First-principles data

crystal; space group; method; result
BeMg4S3Te2; R3m; SevenNet-l3i5 (machine-learned potential); cell volume V (hexagonal axes, 30 atoms) 760.5 Å³
Nb2CN; I41/amd; r²SCAN; cell volume V (Z = 4) 176.5 Å³